Calculated properties

1. GaAlS3 (Pnma): HSE06 net magnetic moment 0.00 μB/formula unit
2. SnTe5 (P2/m): r²SCAN net magnetic moment 0.00 μB/formula unit
3. SbVTe4 (P-6m2): LDA (remark: another spin order may be lower) net magnetic moment 0.72 μB/formula unit
4. Al2WO6 (P42/mnm): r²SCAN net magnetic moment 0.00 μB/formula unit
5. LaAgTe2 (P21/c): HSE06 net magnetic moment 0.00 μB/formula unit
6. Eu3Co11C4 (P6/mmm): PBE+U (remark: another spin order may be lower) net magnetic moment 13.16 μB/formula unit
7. Sr2Ca2Zn (I4/mmm): r²SCAN net magnetic moment 0.00 μB/formula unit
8. Ru3Si (Fm-3m): LDA (VWN) net magnetic moment 1.34 μB/formula unit
9. Cs2Ge2Br3Cl3 (P1): r2SCAN+rVV10 net magnetic moment 0.00 μB/formula unit
10. HfZrO (P21/c): r²SCAN net magnetic moment 0.00 μB/formula unit
11. LaMnC2 (Cc): r²SCAN net magnetic moment 2.30 μB/formula unit
12. Ba4PtBiP (P4/mmm): r²SCAN net magnetic moment 0.00 μB/formula unit